When Al9O12(NO2)F2 (P-1) (element: N, hole: whole) is calculated with r2SCAN, with a whole hole, the N K-edge E_0 (first inflection, FCH) is 400.8 eV, the N K-edge first-peak energy with a full core hole is 401.2 eV, the cross-section σ at the first nitrogen K-edge NEXAFS peak with a full 1s hole is 7.130 Mb and the position of the nitrogen K-edge absorption maximum in the full core-hole (FCH) approximation is 401.2 eV.